Calculated properties

Compound, Space group, Theory, Vibrational entropy (50 K) [J/(mol K)], Vibrational entropy (100 K) [J/(mol K)], Vibrational entropy (200 K) [J/(mol K)], Vibrational entropy (298 K) [J/(mol K)], Vibrational entropy (600 K) [J/(mol K)], Vibrational entropy (1000 K) [J/(mol K)]
monoclinic Rb2Ni(SO4)2·6H2O, "P21/c, no. 14", r2SCAN+U, 62, 167, 347, 496, 834, 1141
monoclinic CaZnP, "C2/m, no. 12", r2SCAN, 7.2, 27.6, 65.4, 92.4, 142.5, 180.3
rhombohedral Ag6MgF8, "R-3, no. 148", r2SCAN, 86, 210, 400, 532, 783, 970
orthorhombic GeSeS, "Pmm2, no. 25", r2SCAN+rVV10, 13.2, 34.8, 71.4, 97.2, 147.0, 184.8
monoclinic Sn3GeO5, "P21, no. 4", r2SCAN, 33.3, 85.5, 173.7, 241.2, 380.7, 491.4
CrH2, I4/mmm, r2SCAN, 1.5, 7.5, 20.7, 31.5, 61.8, 93.3
orthorhombic iron dinitride (FeN2), "Pnnm, no. 58", r2SCAN, 0.6, 4.5, 19.5, 35.7, 75.9, 111.0
Ag2ZnSiSe4, I-4, r2SCAN, 62.4, 137.6, 246.4, 318.4, 452.8, 553.6
monoclinic MnGa2AlS6, "C2/c, no. 15", r2SCAN, 20, 75, 184, 267, 431, 556
orthorhombic Nb7B6C3, "Cmmm, no. 65", r2SCAN, 6, 43, 144, 240, 467, 658
A15 V3Ir, "Pm-3n, no. 223", r2SCAN, 4.8, 24.8, 70.4, 104.4, 170.4, 220.8
LiBC2O4F2·2H2O, P21/c, r2SCAN+rVV10, 26, 72, 160, 238, 419, 582
monoclinic AgSi2BO6, "C2/c, no. 15", r2SCAN, 18, 48, 107, 159, 287, 401
Li2PO2N, Cmc21, r2SCAN, 1.8, 10.2, 40.2, 71.4, 150.0, 219.6
MoB3, R-3m, r2SCAN, 0.8, 5.6, 22.4, 41.6, 92.4, 138.4
monoclinic Eu(OH)I, "C2/m, no. 12", r2SCAN, 26.8, 57.6, 100.4, 130.4, 189.6, 235.2